Computed values

Ga5PAs2Sb2 (space group Imm2, No. 44) was studied in r2SCAN, where its lowest Γ-point phonon frequency excluding acoustic modes (imaginary reported as negative) equals 55.63 cm^-1.
Within r2SCAN+D3(BJ), MgSnO2 (space group I4mm) (+0.5% biaxial strain in the (100) plane) is found to have a lowest Γ-point phonon frequency excluding acoustic modes (imaginary reported as negative) of 219.6 cm^-1.
CsSrAs (space group P4/nmm, No. 129) was studied in LDA, where its lowest Γ-point phonon frequency excluding acoustic modes (imaginary reported as negative) equals 36.09 cm^-1.
CsRb5Au2Br4 (space group C2/m, No. 12) (-1.5% biaxial strain parallel to (001), zero out-of-plane strain) was studied in r2SCAN, where its lowest Γ-point phonon frequency excluding acoustic modes (imaginary reported as negative) equals 32.82 cm^-1, its orientationally averaged electronic relative permittivity ε_r,∞ equals 2.834 and its directionally averaged long-wavelength refractive index equals 1.683.
Li2InBiBr6 (space group R-3) was studied in PBEsol, where its lowest Γ-point phonon frequency excluding acoustic modes (imaginary reported as negative) equals 40.84 cm^-1.
Ti3Fe2Zn (space group P4/mmm) (at 7.5 GPa) was studied in PBEsol, where its lowest Γ-point phonon frequency excluding acoustic modes (imaginary reported as negative) equals 98.57 cm^-1.
Within PBEsol, rock salt MgSe (space group Fm-3m, No. 225) (under biaxial strain of +3% in the (110) plane) is found to have a lowest Γ-point phonon frequency excluding acoustic modes (imaginary reported as negative) of 132.6 cm^-1, an orientationally averaged electronic relative permittivity ε_r,∞ of 6.781 and a directionally averaged long-wavelength refractive index of 2.604. Experiment gives unstrained MgSe (rock salt, Fm-3m) a refractive index of 2.44 (at 589 nm). Experiment gives unstrained MgSe (rock-salt, Fm-3m) an electronic permittivity of 5.95.
Within r2SCAN, AgZn2GaTe4 (space group I-42m) is found to have a lowest Γ-point phonon frequency excluding acoustic modes (imaginary reported as negative) of 43.22 cm^-1, a κ_lat ⊥ c at 300 K of 4.947 W/(m K) and a κ_l,avg (300 K, no isotope scattering) of 4.948 W/(m K).
BeCdO2 (space group I-42d, No. 122) (P = 1.5 GPa) was studied in r2SCAN, where its lowest Γ-point phonon frequency excluding acoustic modes (imaginary reported as negative) equals 124.9 cm^-1, its average κ_L at 300 K equals 8.944 W/(m K), its κ_lat ⊥ c at 300 K equals 9.238 W/(m K), its lattice thermal conductivity parallel to c (300 K) equals 8.354 W/(m K) and its κ_l,avg (300 K, no isotope scattering) equals 9.159 W/(m K).
Within rVV10, TaWV2S8 (space group P3m1) is found to have a lowest Γ-point phonon frequency excluding acoustic modes (imaginary reported as negative) of 15.99 cm^-1.
HfNb2C2 (space group Immm, No. 71) was studied in PBEsol, where its lowest Γ-point phonon frequency excluding acoustic modes (imaginary reported as negative) equals 134.7 cm^-1, its electron-phonon coupling strength λ equals 0.256 and its electron mean free path at 300 K equals 11.30 nm.
spinel TiS2 (strained +6.75% in shear between [110] and [001]) was studied in r2SCAN, where its lowest Γ-point phonon frequency excluding acoustic modes (imaginary reported as negative) equals -67.00 cm^-1.
Sr2HfPtO6 (space group C2/m, No. 12) (under biaxial strain of +3% in the (001) plane) was studied in PBEsol, where its lowest Γ-point phonon frequency excluding acoustic modes (imaginary reported as negative) equals 24.68 cm^-1, its orientationally averaged electronic relative permittivity ε_r,∞ equals 5.701 and its directionally averaged long-wavelength refractive index equals 2.388.
MgZn4Se4Te (space group Cm, No. 8) was studied in PET-OMAD-S (machine-learned potential), where its lowest Γ-point phonon frequency excluding acoustic modes (imaginary reported as negative) equals 48.62 cm^-1.
SrBi2O6 (space group P-31m, No. 162) (+4.5% biaxial strain parallel to (10-10), zero out-of-plane strain) was studied in PBEsol, where its lowest Γ-point phonon frequency excluding acoustic modes (imaginary reported as negative) equals 68.98 cm^-1.
Within PBEsol, Na2SO4 (space group I-42m) is found to have a lowest Γ-point phonon frequency excluding acoustic modes (imaginary reported as negative) of 82.34 cm^-1, an orientationally averaged electronic relative permittivity ε_r,∞ of 1.983, a directionally averaged long-wavelength refractive index of 1.408 and a refractive index difference n_e − n_o of 0.003. As measured, Na2SO4 (orthorhombic, Fddd) has a refractive index of 1.484. As measured, Na2SO4 (thenardite, Fddd) has a size of the birefringence of 0.015 (single crystal, at 589 nm).
NbTiN (space group P4/nmm, No. 129) was studied in PBEsol, where its lowest Γ-point phonon frequency excluding acoustic modes (imaginary reported as negative) equals 136.7 cm^-1.
CsInBr3 (space group Imm2) was studied in r2SCAN, where its lowest Γ-point phonon frequency excluding acoustic modes (imaginary reported as negative) equals 24.81 cm^-1, its orientationally averaged electronic relative permittivity ε_r,∞ equals 2.822 and its directionally averaged long-wavelength refractive index equals 1.680.
Within r2SCAN+D3(BJ), MoO2 (space group R3m, No. 160) is found to have a lowest Γ-point phonon frequency excluding acoustic modes (imaginary reported as negative) of 480.5 cm^-1.
Na2Bi2O2SSe (space group P4mm, No. 99) was studied in r2SCAN+D4, where its lowest Γ-point phonon frequency excluding acoustic modes (imaginary reported as negative) equals -34.95 cm^-1, its orientationally averaged electronic relative permittivity ε_r,∞ equals 7.203 and its directionally averaged long-wavelength refractive index equals 2.684.
Pd4Ni (space group I4/mmm, No. 139) was studied in MEAM (force field), where its lowest Γ-point phonon frequency excluding acoustic modes (imaginary reported as negative) equals 83.42 cm^-1.
SrMg4Sc (space group F-43m) was studied in WC, where its lowest Γ-point phonon frequency excluding acoustic modes (imaginary reported as negative) equals 112.0 cm^-1.
Within MACE-MPA-0 (machine-learned potential), Ga4P3As (space group R-3m, No. 166) is found to have a lowest Γ-point phonon frequency excluding acoustic modes (imaginary reported as negative) of 64.30 cm^-1.
LaZnSi (space group P-6m2, No. 187) (under biaxial strain of +3% in the (0001) plane) was studied in HSE06, where its lowest Γ-point phonon frequency excluding acoustic modes (imaginary reported as negative) equals 109.2 cm^-1.